DFT results

Task: estimate the SCAN+rVV10 result for Ra2IBr7 [P1] (remark: doubtful: it includes the strain energy of another functional's geometry).
Answer: energy of mixing from RaI4 and RaBr4 in the P-1 structure -37.15 meV/atom